compound	symmetry	system	theory	result
TaGa2O3	P21/m, #11	-	r2SCAN	average volume per atom 17.6 Å³ per atom
Al3CoY10	P63/mmc, #194	-	r2SCAN	Vzz(Co) 6.80 ×10²¹ V/m²; EFG asymmetry (Co) 0.00; magnitude of the Co quadrupole coupling constant 69.0 MHz; Co NQR frequency ν_NQR (highest line) 14.8 MHz; Vzz(Al) -1.37 ×10²¹ V/m²; EFG asymmetry (Al) 0.90
CuNa4O3	Cc, #9	-	r2SCAN+U	rigidity modulus 18 GPa; Young's modulus of elasticity 48 GPa
Sr3V1.5P0.5O8	R-3m	random alloy	HSE06	calculated band gap 5.32 eV